Computed values

crystal & symmetry & method & result \\
\hline
Co2 Mo1 Si2 V1 & P$\bar{4}$m2 & SevenNet-l3i5 (machine-learned potential) & unit cell volume (Z = 1) 82.92 Å³; volume per atom 13.82 Å³ \\
Ru1 Sn2 & I4/mcm & TM & unit cell volume 230.7 Å³; number of atoms in the cell 12 \\
Mg2 O6 Sn1 Zr1 & R3 & r2SCAN meta-GGA & cell volume V (hexagonal axes) 343.2 Å³; number of formula units Z 3; volume per atom 11.44 Å³ \\
NbN (niobium nitride) & I4$_1$md & PET-OMat-S (machine-learned potential) & unit cell volume 88.98 Å³; number of formula units Z 4 \\
MgInBr3 & Pnma & DFT-LDA & unit cell volume (20 atoms) 532.5 Å³ \\
Al1 Pt6 Zn8 & R$\bar{3}$ & PET-OMAD-S (machine-learned potential) & unit cell volume (hexagonal axes) 711.9 Å³; number of formula units Z 3; volume per atom 15.82 Å³ \\
Al4 S2 Si1 Sn1 & I$\bar{4}$ & DFT (PBEsol) & volume of the unit cell 367.5 Å³; number of formula units Z 2 \\
Co5RuGe2Si & Amm2 & HISS & unit-cell volume (18 atoms) 232.3 Å³; volume per atom 12.90 Å³ \\
Ga2 In1 S2 Se1 & Cm & MACE-MPA-0+D3(BJ) (machine-learned potential) & volume of the conventional unit cell (Z = 4) 587.1 Å³; volume per atom 24.46 Å³ \\
WC (tungsten carbide) & P6$_3$mc & PET-OMat-S (machine-learned potential) & conventional cell volume (Z = 6) 154.3 Å³ \\
Cu1 Ga1 Sr2 & R3m & r2SCAN meta-GGA & unit cell volume (hexagonal axes, Z = 3) 403.4 Å³ \\
MgB$_4$ (magnesium tetraboride) & Pnma & r2SCAN meta-GGA & volume of the unit cell (Z = 4) 178.0 Å³ \\